Calculated properties

| compound | space group | method | result |
|---|---|---|---|
| Mo3NbB4 | Amm2, no. 38 | r2SCAN | colour CIELAB (L*) 78; colour CIELAB (a*) 0.00; colour CIELAB (b*) 4; colour CIELAB (C*) 4 |
| SrCaMg2F8 | I-4 | HSE06 | electronic permittivity 2.01; refractive index 1.42; birefringence 0.004; reflectance below the gap 0.030; electronic polarisability 9.59 Å³ per formula unit |